Q: What does r²SCAN+rVV10 give for Ce2Sb [I4/mmm]?
A: The ε2^inter(3 eV) is 12 and the ε2^inter(5 eV) is 8.7.

Task: estimate the r²SCAN result for TiFeCuSn [F-43m].
Answer: ε2^inter(3 eV) 17 and ε2^inter(5 eV) 11

Q: What does r²SCAN give for HfNiAs [P-6m2]?
A: The ε2^inter(3 eV) is 12 and the ε2^inter(5 eV) is 12.

Q: What does r²SCAN give for CrMg2H6 [Fm-3m]?
A: The ε2^inter(3 eV) is 1.8 and the ε2^inter(5 eV) is 2.2.

Q: What does r²SCAN give for GaZn11La [C2/m]?
A: The ε2^inter(3 eV) is 14 and the ε2^inter(5 eV) is 5.1.

Q: What does r²SCAN give for Ga2RuNi [Fm-3m]?
A: The ε2^inter(3 eV) is 12 and the ε2^inter(5 eV) is 6.7.

Q: What does r²SCAN give for Ga2Pd2Mg2Ba [R-3m]?
A: The ε2^inter(0.5 eV) is 80, the ε2^inter(0.75 eV) is 37, the ε2^inter(1 eV) is 25, the ε2^inter(1.25 eV) is 22, the ε2^inter(1.5 eV) is 10 and the ε2^inter(2 eV) is 7.0.

Task: estimate the r²SCAN result for NiV2S4 [Fd-3m].
Answer: ε2^inter(3 eV) 9.8 and ε2^inter(5 eV) 7.8

Q: What does r²SCAN give for Ag5Al2 [P-1]?
A: The ε2^inter(3 eV) is 8.7 and the ε2^inter(5 eV) is 3.6.

Q: What does r²SCAN give for Ga3ZnNb12 [Pmmm]?
A: The ε2^inter(3 eV) is 22 and the ε2^inter(5 eV) is 10.

Q: What does r²SCAN give for ScMgAg4 [C2/m]?
A: The ε2^inter(0.5 eV) is 37, the ε2^inter(0.75 eV) is 23, the ε2^inter(1 eV) is 31, the ε2^inter(1.25 eV) is 22, the ε2^inter(1.5 eV) is 17 and the ε2^inter(2 eV) is 12.

Task: estimate the r²SCAN result for SnNb4C2Se [P-6m2].
Answer: ε2^inter(0.5 eV) 51, ε2^inter(0.75 eV) 42, ε2^inter(1 eV) 48, ε2^inter(1.25 eV) 34, ε2^inter(1.5 eV) 31 and ε2^inter(2 eV) 18

Task: estimate the r²SCAN result for Zn2Rh5V [I4/mmm].
Answer: ε2^inter(0.5 eV) 68, ε2^inter(0.75 eV) 80, ε2^inter(1 eV) 73, ε2^inter(1.25 eV) 65, ε2^inter(1.5 eV) 65 and ε2^inter(2 eV) 42

Q: What does r²SCAN give for Rh2Mg2Ca [P4/mbm]?
A: The ε2^inter(3 eV) is 11 and the ε2^inter(5 eV) is 4.3.

Q: What does r²SCAN give for Zn3AuNi2 [P4/mmm]?
A: The ε2^inter(0.5 eV) is 77, the ε2^inter(0.75 eV) is 34, the ε2^inter(1 eV) is 20, the ε2^inter(1.25 eV) is 17, the ε2^inter(1.5 eV) is 16 and the ε2^inter(2 eV) is 10.

Q: What does r²SCAN give for Al3NiY2 [P6_3/mmc]?
A: The ε2^inter(3 eV) is 14 and the ε2^inter(5 eV) is 8.7.

Task: estimate the r²SCAN result for ZnPt4Y2Ge3 [P-4m2].
Answer: ε2^inter(3 eV) 8.7 and ε2^inter(5 eV) 7.8

Q: What does r²SCAN give for Nb6PtSb [Pm-3]?
A: The ε2^inter(3 eV) is 19 and the ε2^inter(5 eV) is 10.

Task: estimate the r²SCAN+rVV10 result for AlPtCa2 [R3m].
Answer: ε2^inter(3 eV) 2.7 and ε2^inter(5 eV) 4.2

Q: What does r²SCAN give for ZrAu2Zn8 [Immm]?
A: The ε2^inter(3 eV) is 18 and the ε2^inter(5 eV) is 4.8.

Task: estimate the r²SCAN result for Pt5Pd2P2 [P-1].
Answer: ε2^inter(0.5 eV) 79, ε2^inter(0.75 eV) 50, ε2^inter(1 eV) 36, ε2^inter(1.25 eV) 31, ε2^inter(1.5 eV) 28 and ε2^inter(2 eV) 22

Q: What does r²SCAN give for AuNb6Ta5 [Immm]?
A: The ε2^inter(3 eV) is 16 and the ε2^inter(5 eV) is 16.

Task: estimate the r²SCAN result for Sn4Pd3MgBa2 [P-4m2].
Answer: ε2^inter(0.5 eV) 54, ε2^inter(0.75 eV) 35, ε2^inter(1 eV) 29, ε2^inter(1.25 eV) 20, ε2^inter(1.5 eV) 16 and ε2^inter(2 eV) 9.3

Task: estimate the r²SCAN result for Mg8Pt2Cu [C2/m].
Answer: ε2^inter(3 eV) 5.5 and ε2^inter(5 eV) 2.6

Q: What does r²SCAN give for RuUH5 [Immm]?
A: The ε2^inter(0.5 eV) is 14, the ε2^inter(0.75 eV) is 7.2, the ε2^inter(1 eV) is 4.2, the ε2^inter(1.25 eV) is 3.6, the ε2^inter(1.5 eV) is 4.2 and the ε2^inter(2 eV) is 3.9.

Q: What does r²SCAN give for In7Sr2Ge [P-4m2]?
A: The ε2^inter(3 eV) is 16 and the ε2^inter(5 eV) is 3.6.

Q: What does r²SCAN give for SnAl5Sr5 [P-6m2]?
A: The ε2^inter(3 eV) is 12 and the ε2^inter(5 eV) is 4.7.

Q: What does r²SCAN give for Cu12Sc [I4/mmm]?
A: The ε2^inter(3 eV) is 12 and the ε2^inter(5 eV) is 4.3.

Q: What does r²SCAN give for Sn2Mg8Si [C2/m]?
A: The ε2^inter(0.5 eV) is 60, the ε2^inter(0.75 eV) is 40, the ε2^inter(1 eV) is 31, the ε2^inter(1.25 eV) is 29, the ε2^inter(1.5 eV) is 21 and the ε2^inter(2 eV) is 20.

Q: What does r²SCAN give for In7Ni5Sc [Imm2]?
A: The ε2^inter(0.5 eV) is 87, the ε2^inter(0.75 eV) is 57, the ε2^inter(1 eV) is 37, the ε2^inter(1.25 eV) is 26, the ε2^inter(1.5 eV) is 18 and the ε2^inter(2 eV) is 20.

Task: estimate the r²SCAN result for Zn4Ag3Cu [P4/mmm].
Answer: ε2^inter(3 eV) 10 and ε2^inter(5 eV) 3.6

Q: What does r²SCAN give for Mo2Ni6Ir [Fmmm]?
A: The ε2^inter(0.5 eV) is 155, the ε2^inter(0.75 eV) is 93, the ε2^inter(1 eV) is 61, the ε2^inter(1.25 eV) is 43, the ε2^inter(1.5 eV) is 34 and the ε2^inter(2 eV) is 33.